DFT results

With r2SCAN+U, we obtain for rhombohedral NiO₆Sc₃ [R3̄] a magnetic moment of 0.10 Bohr magnetons per atom.
Calculations on neutral In_Al (site 1 of 4) in tetragonal Al₃InP₄ [P4̄m2] (32-atom cell) with r2SCAN meta-GGA yield a computed width of the largest electronic gap close to EF of 1.684 eV and a computed gap between the highest occupied and lowest unoccupied levels of 1.684 eV.
Calculations on Co2RuAl3 [P4/mmm] with r2SCAN meta-GGA yield an elastic modulus c11 of 315 GPa, an elastic modulus c12 of 100 GPa, an elastic modulus c13 of 120 GPa, an elastic modulus c33 of 350 GPa, an elastic modulus c44 of 142 GPa and an elastic modulus c66 of 149 GPa.
Calculations on a-Se₅₆Sb₃₁S₁₃ with r2SCAN+rVV10 (remark: a learned potential made the glass; this method failed its lab check; its conductivities tend to be low) yield an Allen-Feldman thermal conductivity at 600 K of 0.172 W/m-K.
With r2SCAN meta-GGA, we obtain for orthorhombic Ag₅S₄Si [Pmmn] a wavelength of the dip in reflectivity of 570 nm and a reflectance at the dip of 19 %.
With r2SCAN meta-GGA, we obtain for orthorhombic C₂Ca₆CoN₇ [P2₁2₁2] (at 600 K) a κ-weighted median phonon group velocity for transport along the most conductive direction of 2.3 km s⁻¹.
With MACE-MPA-0 (machine-learned potential), we obtain for monoclinic GeO₈Y₄ [C2/m] a lowest ω_opt(Γ) (< 0 if imaginary) of -198.6 cm-1.
With r2SCAN + spin-orbit coupling, we obtain for holes in orthorhombic BaCu₂S₂ a thermopower at 900 K for a doping level of 1e+18 cm⁻³ of 663 uV/K, a thermopower at 900 K for a doping level of 1e+19 cm⁻³ of 472 uV/K, a thermopower at 900 K for a doping level of 1e+20 cm⁻³ of 282 uV/K and a thermopower at 900 K for a doping level of 1e+21 cm⁻³ of 136 uV/K.
With r2SCAN meta-GGA, we obtain for hexagonal Cu₂NiSc₃Zn₃ [P6̄2m] a (ρλ)_max (worst transport axis) of 15.2 ×10⁻¹⁶ Ω m².
With r2SCAN meta-GGA, we obtain for monoclinic MgPd₃Sn₂ [C2/m] an occupation n_4d per Pd atom of 9.4, a centroid of the occupied Pd 4d PDOS (EF = 0) of -3.33 eV, an occupation n_5s per Sn atom of 1.5, a centroid of the occupied Sn 5s PDOS (EF = 0) of -7.63 eV, an occupation n_5p per Sn atom of 2.8 and a centroid of the occupied Sn 5p PDOS (EF = 0) of -3.32 eV.
With HSE06+D3, we obtain for orthorhombic tetraarsenic trisulfide [Pnma] a magnetic moment of 0.00 Bohr magnetons per atom.
Calculations on tetragonal As₄CdGe₂Mg [I4̄] (+1% uniaxial strain along [100]) with HSE06 hybrid DFT yield a lowest ω_opt(Γ) (< 0 if imaginary) of 60.32 cm-1.
With r2SCAN meta-GGA, we obtain for hexagonal Mg₁₄SiZn [P6̄m2] a formation energy of 0.03 eV atom⁻¹.
With r2SCAN meta-GGA, we obtain for TiSnGeO6 [P-31c] an E_hull of 63 meV per atom, an E_coh of 5.48 eV atom⁻¹, a mass density of 5.91 g/cm^3 and an energy of formation including the spin-orbit interaction of -2.272 eV atom⁻¹.
With r2SCAN meta-GGA, we obtain for monoclinic CaGaGeNSr [P2₁/m] (at 300 K) an a-axis lattice thermal conductivity of 3.6 W/m-K, a phonon thermal conductivity along b of 4.9 W/m-K and a LTC along the c-axis of 2.5 W/m-K.
With HSE06 hybrid DFT, we obtain for rhombohedral LiN₃OY₂Zr [R3m] a computed smallest direct band-gap energy Eg,dir of 3.02 eV and a computed Eg (with SOC) of 2.41 eV.
Calculations on orthorhombic nitrous oxide [Pnma] (+2.25% shear strain between [001] and [100]) with mTASK (remark: doubtful: the result may have an error that comes from the set-up or the analysis) yield a conduction-band effective mass of 6.11 m_e.
Calculations on CoPtFe6 [P-6m2] with DFT (PBEsol) (remark: not the ground state) yield a lowest ω_opt(Γ) (< 0 if imaginary) of -76.57 cm-1.
Calculations on trigonal CrO₆TeTm [P3̄1c] (at 600 K) with r2SCAN+U yield a frequency at which the normalised accumulated lattice thermal conductivity for 100 nm crystallites reaches 50% of 86 cm-1 and a frequency at which the normalised accumulated lattice thermal conductivity for 100 nm crystallites reaches 90% of 311 cm-1.
Calculations on tetragonal Gd₂Re₃Si₅ [P4/mnc] with r2SCAN meta-GGA yield a nearest-neighbour bond length d(Re–Si) of 2.46 Å and a nearest-neighbour bond length d(Gd–Si) of 2.85 Å.
Calculations on Nb3Ru4In [R-3m] with r2SCAN meta-GGA yield a formation energy of -0.30 eV atom⁻¹.
Calculations on orthorhombic Al₅IrSc₆ [Cmmm] with r2SCAN meta-GGA yield a density of states at the Fermi level with spin-orbit coupling of 0.31 per eV per atom and an E_coh (SOC) of 4.61 eV atom⁻¹.
With r2SCAN + spin-orbit coupling, we obtain for monoclinic AgClS [Cm] a valence-band spin splitting of 13 meV, a k-linear spin-splitting coefficient of the valence band of 0.14 eV Å and a CB spin splitting of 54 meV.
Calculations on monoclinic antimony trioxide [P2₁/c] (-1.2% biaxial strain in the (010) plane) with HSE06+D3(BJ) yield a lowest ω_opt(Γ) (< 0 if imaginary) of 21.97 cm-1.
With r2SCAN+rVV10 with HSE06 band edges, we obtain for V_Pb in triclinic C₆H₆N₄O₃Pb [P1̄] (in equilibrium with the phases into which the crystal would decompose) (remark: further charges may be stable) a formation energy (charge -2, Fermi level at VBM) of 7.40 eV.
Calculations on monoclinic S₃TeZr₂ [C2/m] with r2SCAN+rVV10 yield a vibrational Helmholtz free energy at 50 K of 35 meV per atom, a vibrational Helmholtz free energy at 100 K of 32 meV per atom, a vibrational Helmholtz free energy at 200 K of 14 meV per atom, a vibrational Helmholtz free energy at 298 K of -14 meV per atom, a vibrational Helmholtz free energy at 600 K of -141 meV per atom and a vibrational Helmholtz free energy at 1000 K of -369 meV per atom.
Calculations on monoclinic lanthanum heptatantalate [Pm] with HSE06 hybrid DFT yield a magnetic moment of 0.00 Bohr magnetons per atom.
With r2SCAN meta-GGA, we obtain for tetragonal InO₈P₂Sc [I4̄m2] (remark: signs depend on the cell's orientation) an ionic contribution to the Pockels coefficient r51 of -1.41 pm/V and an ionic contribution to the Pockels coefficient r13 of -0.66 pm/V.
Calculations on NaCl-type mercury sulfide with PET-OMAD-S (machine-learned potential) (remark: doubtful: it includes the strain energy of another functional's geometry) yield a formation energy of -0.07 eV atom⁻¹. Measurements on HgS (cinnabar (red), P3121) find a formation enthalpy of -13.9 kcal/mol.
Calculations on MnInZrSe3 [Cmcm] with r2SCAN meta-GGA yield an occupation n_3d per Mn atom of 5.5, a centroid of the occupied Mn 3d PDOS (EF = 0) of -3.46 eV, an occupation n_5s per In atom of 1.9, a centroid of the occupied In 5s PDOS (EF = 0) of -4.21 eV, an occupation n_5p per In atom of 1.0 and an occupation n_4d per Zr atom of 2.9.
With DD-r2SCANH with spin-orbit coupling, we obtain for orthorhombic MgSe₂Zn [Pmn2₁] a DD-r2SCANH minimum direct gap minus fundamental gap of 0.00 eV.
Calculations on orthorhombic Cd₂S₃Zn [Cmc2₁] with HSEsol yield a computed direct gap Eg,dir of 2.374 eV.